Calculations on LiRuO3 [P21/m] with r2SCAN yield a volume of 11.5 Å³/atom.
Calculations on Al3In3Se2Te4 [Cm, No. 8] ((001) in-plane biaxial strain of -1%) with r²SCAN+D3(BJ) yield a volume of 31.5 Å³/atom.
With MACE-MPA-0 (machine-learned potential), we obtain for CoMoPt6 [P4/mmm, No. 123] (remark: not the ground state) a volume of 15.1 Å³/atom.
With PET-OMAD-S (machine-learned potential), we obtain for Mo2Si2V [P4/mbm, No. 127] a volume of 13.7 Å³/atom.